Computed values

ZrGa2 (P6/mmm, #191) was studied in DFT-LDA, where its unit cell volume (3 atoms) equals 50.52 Å³ and its volume per atom equals 16.84 Å³. TaRuO4 (Cmmm, #65) was studied in DFT (PBEsol) (remark: doubtful), where its unit cell volume (Z = 2) equals 132.8 Å³ and its volume per atom equals 11.07 Å³. Within r2SCAN meta-GGA, Cs2PtC2 (P-3m1, #164) is found to have a unit cell volume (5 atoms) of 146.8 Å³. AlGa5N6 (P3m1, #156) was studied in DFT-LDA, where its unit cell volume (Z = 1) equals 130.7 Å³. Within r2SCAN+rVV10, SnNbO3 (P-1, #2) is found to have a unit cell volume of 1191 Å³ and a number of formula units Z of 16. Within LAK, MgScRhPt (F-43m) is found to have a unit cell volume of 265.2 Å³, a number of atoms in the cell of 16 and a volume per atom of 16.58 Å³. Pt2Cu3Al3 (P-6m2, #187) was studied in DFT (PBE), where its unit cell volume (Z = 1) equals 120.9 Å³. Y2O3 (yttria) (R-3c, #167) was studied in r2SCAN meta-GGA, where its unit cell volume (hexagonal axes) equals 436.8 Å³, its number of formula units Z equals 6 and its volume per atom equals 14.56 Å³.